DFT results

When V4MgO8 (C2) is calculated with r2SCAN+U, the electron mass (along b) is 3.2 m_e, the electron mass (at 4° from a) is 4.1 m_e and the electron mass (at 4° from the normal to the ab plane) is 48 m_e.
When the C_O defect in lithium metaborate (I-42d) is calculated with r2SCAN with HSE06 band edges, the unpaired electrons (charge +4) is 0.00, the unpaired electrons (charge +2) is 0.00, the unpaired electrons (charge +1) is 1, the unpaired electrons (charge 0) is 0.00, the unpaired electrons (charge -1) is 1 and the unpaired electrons (charge -2) is 0.00.